Simulation summary

[r2SCAN] Re2SiC2 [#139]: cell volume = 107.3 Å³, number of atoms in the cell = 10
[PBE] NaCl-type InTe: cell volume (Z = 4) = 248.5 Å³, volume per atom = 31.06 Å³
[r2SCAN] LiGaSiO4 [#82]: cell volume V (Z = 2) = 165.3 Å³, volume per atom = 11.81 Å³
[PBEsol] K2Au2TiSe4 [#21]: volume of the conventional unit cell (18 atoms) = 469.8 Å³, volume per atom = 26.10 Å³
[PET-OMat-S (machine-learned potential)] Ni3Fe [I4/mmm]: cell volume = 87.85 Å³, number of formula units Z = 2
[r2SCAN] Na5Ca7Co4N12 [Pm]: conventional cell volume = 416.9 Å³, number of atoms in the cell = 28
[LDA] ZnSb2 [#205]: volume of the conventional unit cell = 281.1 Å³, number of atoms in the cell = 12
[r2SCAN+rVV10] MnPSe3 [#148]: unit-cell volume (hexagonal axes, Z = 6) = 701.7 Å³
[r2SCAN] Y10Tl4C3 [I4/mmm]: unit cell volume (34 atoms) = 841.2 Å³
[r2SCAN] Cd3Zn3S2Se4 [#156]: cell volume V = 295.0 Å³, number of atoms in the cell = 12
[r2SCAN] SrGaSn5 [#156]: cell volume V (70 atoms) = 2267 Å³
[PBEsol] ordered InP0.75As0.25 [#115]: cell volume V = 207.9 Å³, number of atoms in the cell = 8, volume per atom = 25.99 Å³
[r2SCAN] K2UTcO6 [#123]: unit cell volume = 138.7 Å³, number of formula units Z = 1, volume per atom = 13.87 Å³
[vdW-DF-cx] TlGaTe2 [#140]: unit-cell volume (16 atoms) = 476.5 Å³, volume per atom = 29.78 Å³
[PBEsol] ordered AlP0.4As0.6 [#44]: cell volume V = 438.0 Å³, number of atoms in the cell = 20, volume per atom = 21.90 Å³
[PBE+D4] HgTe [F-43m]: unit-cell volume = 280.7 Å³, number of atoms in the cell = 8
[r2SCAN+rVV10] C15H12Br2N2O3 [Cc]: unit cell volume (Z = 4) = 1446 Å³, volume per atom = 10.63 Å³
[r2SCAN+rVV10] Rb2U2VS6 [#12]: unit cell volume = 607.9 Å³, number of atoms in the cell = 22
[r2SCAN] Ni [Fm-3m]: conventional cell volume = 42.18 Å³, number of atoms in the cell = 4
[r2SCAN] Ti5Sn2C3 [#166]: unit cell volume (hexagonal axes, 30 atoms) = 417.0 Å³, volume per atom = 13.90 Å³
[r2SCAN] Cr3B4 [#71]: conventional cell volume (14 atoms) = 114.8 Å³
[PBE] In2Ga2PSb3 [Pmm2]: volume of the unit cell (8 atoms) = 244.7 Å³
[r2SCAN] Cd4OS3 [#31]: unit cell volume (16 atoms) = 363.0 Å³
[r2SCAN] ZrOsP [#189]: cell volume = 138.1 Å³, number of formula units Z = 3
[PBEsol] CaIn2Te4 [#97]: unit-cell volume = 455.9 Å³, number of atoms in the cell = 14, volume per atom = 32.56 Å³
[PET-OMat-S (machine-learned potential)] Co2AlSi2 [#164]: cell volume V = 62.26 Å³, number of formula units Z = 1
[PBE] CsB3S5 [#5]: cell volume V = 449.1 Å³, number of atoms in the cell = 18, volume per atom = 24.95 Å³
[r2SCAN] Zr2RuIn [#123]: unit cell volume (4 atoms) = 79.75 Å³
[PBEsol] MoRh2Al5 [Cm]: volume of the unit cell = 230.3 Å³, number of formula units Z = 2, volume per atom = 14.40 Å³
[r2SCAN+rVV10] ZnBe2Cl6 [Ibam]: volume of the conventional unit cell = 833.0 Å³, number of formula units Z = 4
[optPBE-vdW] Mo3NbC2N2 [R-3m]: unit-cell volume (hexagonal axes, 24 atoms) = 256.7 Å³
[HSEsol] SiB4Se4 [I-4]: unit cell volume (18 atoms) = 269.5 Å³, volume per atom = 14.97 Å³